Computed values

Formula	Symmetry	Theory	Remark	Result
Na3SmSc2Te6	#12	r2SCAN+rVV10	4f levels left out	energy above the convex hull 9 meV per atom; density ρ 5.01 g/cm3; formation enthalpy with spin-orbit coupling -1.445 eV per atom
LaOI/WTeS vdW heterojunction	-	r2SCAN+rVV10 with HSE06 band edges	-	conduction band step from the bottom layer to the top layer 1.88 eV
Fe3Cm(BO3)4	#155	r2SCAN+U	-	theoretical smallest direct gap 2.65 eV; theoretical band gap with SOC 2.46 eV
SrCu2O3	#65	r²SCAN	-	a-axis hole effective mass 0.47 m_e; b-axis hole mass mh,b 4.5 m_e; hole effective mass along c 30 m_e